Calculated properties

According to LDA, orthorhombic ordered Sn$_{0.5}$Ge$_{0.5}$S (space group Pmc2$_{1}$) (keeping the SnGeSe$_{2}$ lattice) (remark: doubtful) has a harmonic mean of the directional hole effective masses of 0.739 m_0.
According to r²SCAN, tetragonal InNbTi$_{2}$ (space group P4/mmm) has a ΔH$_{f}$ of -0.2 eV per atom.
According to r²SCAN, ScMoO3 (space group R-3) has a density of 5.37 g cm⁻³, an energy above the convex hull of competing phases of 119 meV atom⁻¹ and a cohesive energy of the solid of 6.40 eV per atom.
According to r²SCAN, tetragonal TlMn$_{2}$AsTe (space group P4/mmm) has a density of 6.56 g cm⁻³, an energy above the convex hull of competing phases of 21 meV atom⁻¹ and a cohesive energy of the solid of 3.16 eV per atom.
At the r²SCAN level, orthorhombic CuMn$_{3}$Li$_{2}$As$_{3}$ (space group Pmmn) shows a calculated E$_{g}$^dir of 0.94 eV.
At the GGA-PBE level, rhombohedral AgGeCl$_{3}$ (space group R$\bar{3}$) (window: 120 400) shows a wavenumber of the most intense Raman band in the 120–400 cm⁻¹ region of 147 1/cm, a Raman efficiency of the most intense line between 120 and 400 cm⁻¹ of 993.6 10⁻⁹ per cm and steradian, a total Raman dS/dΩ (non-LO modes, 120–400 cm⁻¹) of 2748.1 10⁻⁹ per cm and steradian, an area of the strongest Raman peak at 120–400 cm⁻¹ normalized to the total area above 50 cm⁻¹ (LO phonons omitted) of 20 % and a highest zone-centre vibrational wavenumber excluding the longitudinal-optical (LO) shift of 263 1/cm.
At the GW (G0W0 from PBE) level, SnO (space group Pmn21) (-3% biaxial strain in the (010) plane) shows a calculated E$_{g}$ of 2.1 eV. As measured, unstrained SnO (P4/nmm) has a band gap of 0.7 eV.
At the r²SCAN level, trigonal AlNbN$_{2}$ (space group P3m1) shows an electronic density of states near the Fermi level (within about 0.2 eV) of 0.442 states/eV per atom, an average band velocity magnitude at E$_{F}$ of 3.015 10⁵ m/s, a direction-averaged Drude plasma frequency of 3.178 eV, a bare in-plane plasma frequency ω$_{p}$,ab of 3.167 eV, an intraband plasma frequency ω$_{p}$ (E ∥ c) of 3.199 eV and a direction-averaged ρλ of 16.48 10⁻¹⁶ Ω m².